DFT results

With PBEsol, we obtain for the (001) face of CrRu2 (space group C2/m) (film thickness 18.1 Å) a calculated E_g of 0.00 eV.

Calculations on Ca6Au5Bi (space group Cmmm) with r2SCAN yield a Ca–Au nearest-neighbor distance of 3.11 angstrom and a Ca–Bi nearest-neighbor distance of 3.22 angstrom.

With r²SCAN shifted to the HSE06 gap, we obtain for CaCd2F6 (space group P42/mnm) a RI (long-wavelength limit) of 1.48, an optical dielectric constant of 2.19, a real part of the complex refractive index at 589 nm of 1.49, a Δn (long-wavelength limit) of 0.026, a 589 nm birefringence of 0.027 and an Abbe no. of 74.

With r²SCAN+rVV10, we obtain for RaGdAuSe3 (space group Cmcm) an occupied Se 4p band center relative to the valence band maximum of -2.53 eV.